Calculated properties

With HSE, we obtain for a Cl dopant on an O site (4-fold site) in rhombohedral Na2SiTeO6 (R3) (1 of 24 replaced) (remark: doubtful: the result may have an error that comes from the set-up or the analysis) an average distance from the dopant site to its 2 nearest neighbors of 2.496 Å.